r2SCAN+rVV10 predicts that amorphous 43.6SiO2·21.2Al2O3·35.2HfO2 (remark: a learned potential made the glass) has an average Z*(Al) of 2.89 e, an average Z*(Hf) of 4.50 e, an average Z*(O) of -1.93 e and an average Z*(Si) of 3.34 e.
r2SCAN+rVV10 predicts that glassy aluminum zirconium hafnium oxynitride (Zr/(Al+Zr+Hf) = 0.26, Hf/(Al+Zr+Hf) = 0.18, N/(N+O) = 0.5) (remark: a learned potential made the glass) has an average Z*(Al) of 2.79 e, an average Z*(Hf) of 4.58 e, an average Z*(N) of -2.88 e, an average Z*(O) of -2.39 e and an average Z*(Zr) of 4.73 e.
r2SCAN+rVV10 predicts that amorphous Ge22Sb5Te49Se24 (remark: a learned potential made the glass) has an average Z*(Ge) of 2.29 e, an average Z*(Sb) of 3.13 e, an average Z*(Se) of -1.64 e and an average Z*(Te) of -0.55 e.
r2SCAN+rVV10 predicts that amorphous Hf77La18Ba5 oxide (remark: a learned potential made the glass) has an average Z*(Ba) of 2.85 e, an average Z*(Hf) of 4.84 e, an average Z*(La) of 4.24 e and an average Z*(O) of -2.50 e.
r2SCAN+rVV10 predicts that amorphous Al42Te58 oxide (remark: a learned potential made the glass) has an average Z*(Al) of 3.03 e, an average Z*(O) of -1.95 e and an average Z*(Te) of 3.83 e.
r2SCAN+rVV10 predicts that amorphous 29TiO2·71TeO2 (remark: a learned potential made the glass) has an average Z*(O) of -2.36 e, an average Z*(Te) of 4.49 e and an average Z*(Ti) of 5.33 e.
r2SCAN+rVV10 predicts that amorphous 23.5In2O3·43.2SnO2·33.3ZnO (remark: a learned potential made the glass) has an average Z*(In) of 3.31 e, an average Z*(O) of -2.11 e, an average Z*(Sn) of 4.00 e and an average Z*(Zn) of 2.18 e.
r2SCAN+rVV10 gives amorphous In16P12Te72 (remark: a learned potential made the glass) an average Z*(In) of 2.87 e, an average Z*(P) of 0.01 e and an average Z*(Te) of -0.65 e.
r2SCAN+rVV10 predicts that amorphous B63N7H30 (ρ = 1.746 g/cm³) (remark: a learned potential made the glass) has an average Z*(B) of 0.25 e, an average Z*(H) of -0.12 e and an average Z*(N) of -1.89 e.
r2SCAN+rVV10 gives amorphous Ge30Sb15Se37Te18 (remark: a learned potential made the glass) an average Z*(Ge) of 2.18 e, an average Z*(Sb) of 2.75 e, an average Z*(Se) of -2.01 e and an average Z*(Te) of -1.73 e.
r2SCAN+rVV10 gives amorphous Hf0.6La0.4O0.79N0.673 (remark: a learned potential made the glass) an average Z*(Hf) of 4.44 e, an average Z*(La) of 4.20 e, an average Z*(N) of -3.23 e and an average Z*(O) of -2.72 e.
r2SCAN+rVV10 gives amorphous Ge21Se68Te11 (remark: a learned potential made the glass) an average Z*(Ge) of 2.47 e, an average Z*(Se) of -0.84 e and an average Z*(Te) of 0.55 e.
r2SCAN+rVV10 gives amorphous 88HfO2·12SiO2 (remark: a learned potential made the glass) an average Z*(Hf) of 4.99 e, an average Z*(O) of -2.40 e and an average Z*(Si) of 3.55 e.
r2SCAN+rVV10 gives amorphous Ta40Si39Hf21 oxide (remark: a learned potential made the glass) an average Z*(Hf) of 4.75 e, an average Z*(O) of -2.13 e, an average Z*(Si) of 3.70 e and an average Z*(Ta) of 5.58 e.
r2SCAN+rVV10 predicts that amorphous 95SiO2·5CaO (remark: a learned potential made the glass) has an average Z*(Ca) of 2.31 e, an average Z*(O) of -1.62 e and an average Z*(Si) of 3.21 e.
r2SCAN+rVV10 predicts that amorphous Sn75Ga13Zn12 oxide (remark: a learned potential made the glass) has an average Z*(Ga) of 3.07 e, an average Z*(O) of -2.06 e, an average Z*(Sn) of 4.10 e and an average Z*(Zn) of 2.26 e.
r2SCAN+rVV10 predicts that amorphous 51.9SiO2·23Al2O3·14.8B2O3·10.4P2O5 (remark: a learned potential made the glass) has an average Z*(Al) of 2.72 e, an average Z*(B) of 2.18 e, an average Z*(O) of -1.59 e, an average Z*(P) of 3.50 e and an average Z*(Si) of 3.16 e.
r2SCAN+rVV10 gives amorphous Ti64Y36 oxide (remark: a learned potential made the glass) an average Z*(O) of -2.52 e, an average Z*(Ti) of 4.88 e and an average Z*(Y) of 4.07 e.
r2SCAN+rVV10 predicts that amorphous Ta39Al37Zr24 oxide (remark: a learned potential made the glass) has an average Z*(Al) of 3.12 e, an average Z*(O) of -2.26 e, an average Z*(Ta) of 5.61 e and an average Z*(Zr) of 4.98 e.
r2SCAN+rVV10 gives amorphous Si0.53Al0.47O0.938N0.551 (remark: a learned potential made the glass) an average Z*(Al) of 2.76 e, an average Z*(N) of -2.22 e, an average Z*(O) of -1.88 e and an average Z*(Si) of 3.19 e.
r2SCAN+rVV10 predicts that amorphous 87ZrO2·13Nb2O5 (remark: a learned potential made the glass) has an average Z*(Nb) of 5.93 e, an average Z*(O) of -2.58 e and an average Z*(Zr) of 5.30 e.
r2SCAN+rVV10 predicts that amorphous 60TiO2·26.7Nb2O5·6.7Sc2O3·6.7ZrO2 (remark: a learned potential made the glass) has an average Z*(Nb) of 6.14 e, an average Z*(O) of -2.56 e, an average Z*(Sc) of 4.30 e, an average Z*(Ti) of 5.16 e and an average Z*(Zr) of 5.70 e.
r2SCAN+rVV10 predicts that amorphous 63Al2O3·37Y2O3 (remark: a learned potential made the glass) has an average Z*(Al) of 2.73 e, an average Z*(O) of -2.05 e and an average Z*(Y) of 3.64 e.
r2SCAN+rVV10 predicts that amorphous Al0.85Sc0.15O0.6N0.6 (remark: a learned potential made the glass) has an average Z*(Al) of 2.63 e, an average Z*(N) of -2.44 e, an average Z*(O) of -2.13 e and an average Z*(Sc) of 3.36 e.